First-principles data

Crystal & Symmetry & Case & Method & Remark & Result \\
\hline
Ba2AuN2 (barium gold nitride) & C2/c & - & r²SCAN & - & u$_{rms}$(N) along a at 298 K 0.125 Å; rms displacement of N along the b axis at 298 K 0.119 Å; 298 K rms displacement ⟨u_c²⟩^(1/2) of nitrogen atoms 0.117 Å \\
tetragonal AgTcO$_{4}$(001) deposited on trigonal Ge$_{2}$Sb$_{2}$Te$_{5}$(0001) & - & - & r2SCAN+rVV10 with HSE06 band edges & - & VBM of the film relative to the substrate -2.25 eV; CBM of the film relative to the substrate -0.07 eV \\
cubic NaPbRhH$_{6}$ & F$\bar{4}$3m, #216 & - & WC & - & elastic stiffness coefficient c$_{44}$ 15.73 GPa; Poisson's ratio (Voigt–Reuss–Hill average) 0.317; longitudinal wave speed c$_{L}$ in a polycrystal 3.408 km/s; shear sound speed (polycrystalline) 1.764 km/s; elastic-constant Debye temperature T$_{D}$ 263.9 K \\
Y5InAl2 & I4/mcm & - & r²SCAN & metallic, and in good metals electrons carry most of the heat & ratio of bulk modulus to shear modulus 1.56; speed of longitudinal sound waves 4.79 km/s; sound velocity v$_{T}$ (shear mode) 2.82 km/s; v$_{m}$ 3.12 km/s; characteristic Debye temperature Θ 306 K; κ$_{L}$,min 0.63 W m⁻¹ K⁻¹ \\
tetragonal HfMnPt$_{2}$ & P4/mmm, #123 & - & r2SCAN with spin–orbit coupling & - & magnetocrystalline anisotropy constant -4.61 MJ/m³; MAE -1.9 meV per magnetic atom \\
orthorhombic ScZr$_{2}$NiAu$_{2}$Al$_{3}$ & Amm2, #38 & - & r²SCAN & - & principal EFG component V$_{zz}$ at the Sc site -2.50 ×10²¹ V/m²; Sc quadrupolar asymmetry parameter η$_{Q}$ 0.82; Sc quadrupolar coupling constant C$_{Q}$ (absolute value) 13.3 MHz; maximum scandium nuclear quadrupole resonance (NQR) frequency 2.65 MHz; principal EFG component V$_{zz}$ at the Zr site -5.41 ×10²¹ V/m²; Zr quadrupolar asymmetry parameter η$_{Q}$ 0.91 \\
tetragonal NiPt$_{2}$Cu & P4/mmm, #123 & - & r²SCAN & - & Cu quadrupolar coupling constant C$_{Q}$ (absolute value) 3.25 MHz; maximum copper nuclear quadrupole resonance (NQR) frequency 1.62 MHz \\
triclinic Mg$_{2}$Zr$_{5}$O$_{12}$ & P$\bar{1}$, #2 & - & r²SCAN & - & ε(0) 24.2 \\
rhombohedral Sc$_{2}$PtAl$_{3}$ & R$\bar{3}$m, #166 & - & r²SCAN & - & formation enthalpy -0.88 eV atom⁻¹ \\
antiperovskite Na$_{3}$OCl & - & Na-site Ca (Ca$_{\mathrm{Na}}$) & HSE06 & further charges may be stable & donor level (+/0) above E$_{v}$ 3.56 eV; donor level (+/0) below E$_{c}$ 0.03 eV \\
trigonal CdSb$_{2}$O$_{6}$ & P$\bar{3}$1m, #162 & p-type carriers & r2SCAN with spin–orbit coupling & - & largest ratio of power factor to scattering time at 300 K 25 ×10¹⁰ W/(m K² s); largest ratio of power factor to scattering time at 600 K 38 ×10¹⁰ W/(m K² s); largest ratio of power factor to scattering time at 900 K 45 ×10¹⁰ W/(m K² s) \\
Pr(NH2SO3)3·2H2O & P-1 & - & r2SCAN+rVV10 & - & conduction-band effective mass 6.00 m0 \\